First-principles data

r2SCAN+rVV10 run on ZnSr2GeS5 (space group P21/c) finished: cell volume (Z = 4) = 863.6 Å³